DFT results

compound, space group, theory, result
KFePuSe3, "P2_1/m, no. 11", r2SCAN+rVV10, volume of the unit cell 341.2 Å³; number of atoms in the cell 12
Ta3Nb4W, "Pmmm, no. 47", GGA-PBEsol, volume of the unit cell (8 atoms) 138.3 Å³